DFT results

compound  symmetry  theory  result
PdPtSb6  C2/m, monoclinic  r2SCAN+rVV10  energy above the convex hull 68 meV/atom; atomisation energy per atom 3.68 eV/atom; DOS at EF 0.59 per eV per atom; Sommerfeld constant without mass enhancement 11.12 mJ/(mol K²); theoretical density 8.09 g/cm^3; formation energy with SOC -0.253 eV/atom
Ca2NiIr3Ge4  P-4m2, tetragonal  r2SCAN  energy above the convex hull 69 meV/atom; atomisation energy per atom 5.19 eV/atom; DOS at EF 0.56 per eV per atom; Sommerfeld constant without mass enhancement 13.1 mJ/(mol K²); theoretical density 9.45 g/cm^3; formation energy with SOC -0.613 eV/atom
Zr6CrBi2  P-62m, hexagonal  r2SCAN  energy above the convex hull 4 meV/atom; atomisation energy per atom 4.97 eV/atom; DOS at EF 0.67 per eV per atom; Sommerfeld constant without mass enhancement 14.22 mJ/(mol K²); theoretical density 8.22 g/cm^3; formation energy with SOC -0.263 eV/atom
LiNiRhO4  Imma, orthorhombic  r2SCAN+U  energy above the convex hull 16 meV/atom; DOS at EF 0.22 per eV per atom; Sommerfeld constant without mass enhancement 3.57 mJ/(mol K²); theoretical density 5.34 g/cm^3